Simulation summary

Hf2CN (P4/mmm) by LDA => DOS within ~0.2 eV of E_F 0.215 states/eV per atom, mean carrier speed at the Fermi energy 9.133 10⁵ m/s, polycrystalline shear modulus in the Voigt-Reuss-Hill approximation 212.2 GPa, E_VRH 510.9 GPa, second-order elastic constant C11 559.1 GPa, second-order elastic constant C12 189.9 GPa
fluorite-type CoSi2 (Fm-3m), 2 GPa by AM05 => DOS within ~0.2 eV of E_F 0.333 states/eV per atom, mean carrier speed at the Fermi energy 7.615 10⁵ m/s, intraband plasma frequency ω_p (isotropic average) 6.518 eV, direction-averaged resistivity scaling figure of merit (ρ_0λ) 9.132 10⁻¹⁶ Ω m²; vs observed: CoSi2 (Fm-3m) at ambient pressure: plasma energy = 5.8 eV (optical)
Zr3TiN4 (Pm-3m) by LDA => DOS within ~0.2 eV of E_F 0.397 states/eV per atom
Ta (Im-3m), at 4 GPa by r2SCAN => DOS within ~0.2 eV of E_F 1.238 states/eV per atom, mean carrier speed at the Fermi energy 6.274 10⁵ m/s
tetragonal LaC2 (I4/mmm), (001) surface, 9.8 Å thin film by PBEsol => DOS within ~0.2 eV of E_F 0.399 states/eV per atom
BaSrNbTiO6 (Pmmm) by LAK => DOS within ~0.2 eV of E_F 0.230 states/eV per atom
Ta3Al (P63/mmc) by r2SCAN => DOS within ~0.2 eV of E_F 1.206 states/eV per atom
CaIr2 (Fd-3m), on the lattice of SrIr2 by r2SCAN => DOS within ~0.2 eV of E_F 0.975 states/eV per atom